{"compound": "PtTl₂S₂", "space_group": "Pbam, #55", "method": "r2SCAN meta-GGA", "electron density-of-states effective mass [m₀]": 0.68, "effective conduction band density of states (300 K) [per cm³]": 1.4e+19, "energy separation to the next conduction band [eV]": 0.31, "valence-band hole effective mass [m₀]": 0.53, "mdh* [m₀]": 0.64, "effective density of states in the valence band at 300 K [per cm³]": 1.3e+19}
{"compound": "C₄H₉NO₂S", "space_group": "P1̄, #2", "method": "r2SCAN+rVV10 shifted to the HSE06 gap", "RI at 589 nm (35° from the c axis)": 1.64, "589 nm refractive index along an indicatrix axis inclined at 23° to b": 1.68, "refractive index at 589 nm in a direction 25° from the a axis": 1.78}
{"compound": "ScYCs₂Se₄", "space_group": "P3̄m1, #164", "method": "r2SCAN + spin-orbit coupling", "SOC-induced valence-band spin splitting [meV]": 0.00, "coefficient α of the SOC-induced valence-band spin splitting [eV Å]": 0.00, "conduction-band spin splitting [meV]": 0.00, "linear spin-splitting coefficient of the conduction band [eV Å]": 0.00}
{"compound": "Cd7Zn2(OH)Se2S6Cl", "space_group": "Cmc21", "method": "HSE06+D3", "net magnetization [Bohr magnetons per atom]": 0.00}
{"compound": "GeS (germanium monosulfide)", "space_group": "Pmma, #51", "method": "r2SCAN+rVV10", "formation energy [eV atom⁻¹]": -0.25, "experimental value": "GeS (orthorhombic, Pnma): formation enthalpy -69 kJ/mol"}
{"compound": "MgSrB₂O₅", "space_group": "P2₁/c, #14", "system": "O vacancy, 4e site at (0.15, 0.62, 0.87), most favorable growth conditions for the defect", "method": "r2SCAN with HSE06 band edges", "midgap formation energy [eV]": 2.07}
{"compound": "MnAt₂", "space_group": "P3̄m1, #164", "method": "r2SCAN+rVV10", "layer exfoliation energy [meV/Å^2]": 14.2}
{"compound": "Sn₃CdCs₂Se₈", "space_group": "P2₁2₁2₁, #19", "system": "Cd antisite on the Cs site, Wyckoff site 4a, x = 0.24, y = 0.18, z = 0.16", "method": "r2SCAN+rVV10 with HSE06 band edges", "number of unpaired electrons (q = +1)": 0.00, "number of unpaired electrons (q = 0)": 1, "number of unpaired electrons (q = -1)": 0.00}